First-principles data

Formula, Symmetry, Case, Method, Remark, Result
Ba2Ca2Bi2Se, I4/mmm, -, r²SCAN + spin-orbit coupling, "The undoped crystal's own electrons and holes change the coefficient by 10 μV/K or more up to 10¹⁸ per cm³ at 600 K and up to 10¹⁹ at 900 K, and the second set's often at heavier doping and lower temperature too. Those values hang on the gap, and on giving electrons and holes the same relaxation time. r2SCAN usually makes a gap too narrow. HSE06 gives these bands a gap of 0.45 eV", "undoped Seebeck coefficient (a, 300 K) 35 μV/K; undoped Seebeck coefficient (a, 600 K) -4 μV/K; undoped Seebeck coefficient (a, 900 K) -13 μV/K; undoped Seebeck coefficient (c, 600 K) 249 μV/K; undoped Seebeck coefficient (c, 900 K) 235 μV/K"
RuTiBiO₆, "P312, trigonal", for T = 300 K, DFT (r2SCAN), -, lattice thermal conductivity (a) 2.8 W/(m K); lattice thermal conductivity (b) 2.8 W/(m K); lattice thermal conductivity (c) 2.3 W/(m K)